cubic HfN(100) covered by HfO<sub>2</sub>(100) (Pca2<sub>1</sub>); r2SCAN+rVV10 (remark: an idealized interface; this method failed its lab check); inverse interface capacitance (electronic response only) -1.3 m²/F; EOT increase with ions held fixed -0.5 Å
cubic HfN(100) covered by orthorhombic AlGaN<sub>2</sub>(010); r2SCAN+rVV10 (remark: an idealized interface; this method failed its lab check); inverse interface capacitance (electronic response only) -0.6 m²/F; EOT increase with ions held fixed -0.2 Å